{"formula": "MnSiV6", "sg": "Pm-3, No. 200", "xc": "r2SCAN", "plasma frequency [eV]": 3.03, "rms Fermi velocity [×10⁵ m/s]": 2.61, "resistivity times mean free path [×10⁻¹⁶ Ω m²]": 14.9, "spin polarisation of current [%]": 25}
{"formula": "CrGa2Nb6", "sg": "P-62m, No. 189", "xc": "r2SCAN", "unscreened plasma energy of free electrons [eV]": 3.54, "least unscreened plasma energy over polarisations [eV]": 2.37, "lowest plasmon [eV]": 19.92, "sunlight absorbed by an opaque piece [%]": 39, "daylight through a 10 nm film [%]": 19, "width of hyperbolic range [eV]": 0.00}
{"formula": "Ca2MgNi4Al3", "sg": "P-4m2", "case": "+1.6% uniaxial strain along [001]", "xc": "r2SCAN", "lattice constant a [Å]": 4.200, "lattice constant c [Å]": 9.790, "density [g/cm³]": 4.040, "mean distance to the nearest neighbour [Å]": 2.559, "shortest distance from Ni to its first shell of neighbours [Å]": 2.375, "longest distance from Ni to its first shell of neighbours [Å]": 2.511}
{"formula": "C4H3N5O3", "sg": "P2_1/c, No. 14", "xc": "r²SCAN+rVV10", "hole mass (along b) [m_e]": 1.5, "hole mass (at 19° from [10−1]) [m_e]": 5.4, "hole mass (at 13° from [101]) [m_e]": 17}
{"formula": "BiFeV", "sg": "F-43m, No. 216", "xc": "r2SCAN", "volume [Å³/atom]": 19.2}
{"formula": "RuSc8Zn2", "sg": "C2/m, No. 12", "case": "99Ru Mössbauer spectroscopy", "xc": "r2SCAN", "isomer shift against Ru metal (Ru) [mm/s]": 0.21, "quadrupole coupling (Ru) [mm/s]": -0.63, "field gradient Vzz (Ru) [×10²¹ V/m²]": -8.13, "field gradient's asymmetry (Ru)": 0.44}
{"formula": "Y4Mg3Fe", "sg": "P4/mmm", "xc": "r2SCAN", "permittivity at 633 nm (ε1)": -1.5, "permittivity at 633 nm (ε2)": 14}
{"formula": "Au2InLa8", "sg": "C2/m, No. 12", "xc": "r2SCAN", "site moments (In) [μB]": -0.07}